Simulation summary

compound  symmetry  functional  remark  result
cubic CHf2O  Fd-3m, #227  DFT-r2SCAN  -  unit cell volume 777.0 Å³; number of atoms in the cell 64
W2FePd  P4/mmm  DFT-r2SCAN  -  unit cell volume 57.12 Å³; number of formula units Z 1
orthorhombic La2OSe2  Ibam, #72  DFT-r2SCAN  -  unit cell volume 490.0 Å³; number of atoms in the cell 20; volume per atom 24.50 Å³
orthorhombic IrNb2Ta2  Fmmm, #69  DFT-HSE06  -  cell volume V (20 atoms) 341.2 Å³; volume per atom 17.06 Å³
cubic GeTa  F-43m, #216  DFT-PBEsol  -  volume of the unit cell 193.1 Å³; number of atoms in the cell 8
orthorhombic manganese monoxide (MnO)  Cmc2_1, #36  PBEsol+U  doubtful: it relaxed to a cell whose proportions differ from the given one's by over 8%  unit cell volume (Z = 4) 106.3 Å³
CdHgTe2  P-4m2  PET-OMat-S (machine-learned potential)  -  volume of the conventional unit cell (4 atoms) 146.8 Å³
GeSi3O8  Immm  MACE-MPA-0 (machine-learned potential)  -  unit cell volume (48 atoms) 408.0 Å³
tetragonal B2MnV2  P4/mbm, #127  DFT-r2SCAN  -  unit-cell volume (Z = 2) 92.20 Å³; volume per atom 9.220 Å³
monoclinic Br3Ga2I  Cm, #8  r2SCAN+D3(BJ)  -  unit-cell volume 422.0 Å³; number of atoms in the cell 12
cubic GeRu2Ta  Fm-3m, #225  MACE-MPA-0 (machine-learned potential)  -  unit cell volume (Z = 4) 233.7 Å³
rhombohedral Nb21S43Ti2  R3, #146  r2SCAN+rVV10  -  volume of the unit cell (hexagonal axes, 198 atoms) 3869 Å³
monoclinic BGaTa2  Cm, #8  PET-OMat-S (machine-learned potential)  -  unit-cell volume 121.6 Å³; number of formula units Z 2
tetragonal Bi2Mg2Sr  I4/mmm, #139  PET-MAD-S 1.6 (machine-learned potential)  -  unit cell volume 311.0 Å³; number of atoms in the cell 10
Zn3S2Se  R3m  MACE-MPA-0 (machine-learned potential)  -  unit cell volume (hexagonal axes, Z = 3) 384.6 Å³
cubic La12Ni6Pb  Im-3, #204  DFT-r2SCAN  -  cell volume 1079 Å³; number of atoms in the cell 38; volume per atom 28.39 Å³